| compound | space group | system | theory | remark | highest stable charge state [e] |
|---|---|---|---|---|---|
| α-quartz SiO<sub>2</sub> | P3<sub>2</sub>21 | Si-site C | HSE06 | shallow levels aren't counted | 1 |
| ordered Hf<sub>0.5</sub>Zr<sub>0.5</sub>O<sub>2</sub> | Pc | pair made of Hf-site Ti and Hf-site Sc, compositionally ordered alloy | HSE06 | the host may rearrange around Sc_Hf–Ti_Hf(+2); shallow levels aren't counted | 2 |